1. SnSiS3 (P21/c): r²SCAN+rVV10 B0 20 GPa